Calculated properties

Sr₂La₄Sb₃N₂ (I4/mmm); r²SCAN+rVV10 (remark: metallic, and in good metals electrons carry most of the heat); B/G ratio 1.85; speed of longitudinal sound waves 4.22 km/s; shear sound velocity 2.36 km/s; average sound velocity 2.63 km/s; ΘD 253 K; minimal lattice thermal conductivity (k_min) 0.52 W/mK
Na₂LiCrF₆ (P2₁/c); r²SCAN+U; Cr–F nearest-neighbor distance 1.91 angstrom; Li–F nearest-neighbor distance 2.01 angstrom; Na–F nearest-neighbor distance 2.27 angstrom
LuAlB₂O₆ (R-3); r²SCAN+D4; conduction-band effective mass 1.37 m_e
Ca₂Ir₃O₈ (R-3m); r2SCAN; atomic volume 13.0 A^3/atom
Mo₂W₂S₇Te (P3m1); LDA; computed minimum vertical band gap 1.084 eV
LiCuIn₂S₄ (I-4); r²SCAN+rVV10; bulk modulus B 58 GPa
K₂Rh₂NpSe₆ (C2/m); r²SCAN+rVV10; mean K Bader volume 22.1 Å3; mean Rh Bader volume 15.5 Å3; mean Np Bader volume 19.9 Å3; mean Se Bader volume 30.5 Å3
Bi₃O₄Br (P4/mmm); r2SCAN; a 3.944 angstrom; cell parameter along the c axis 9.361 angstrom; crystallographic density Dx 8.792 g/cm³; average nearest-neighbor distance 2.430 angstrom